DFT results

crystal & space group & case & theory & formation energy with Fermi level in mid gap [eV] \\
\hline
BaCu2GeSe4 & P3121, no. 152 & fluorine substitutional on selenium (F_Se), growth environment most conducive to this defect, lattice site 6c (0.04, 0.53, 0.05) & r2SCAN+rVV10 with HSE06 band edges & 1.91 \\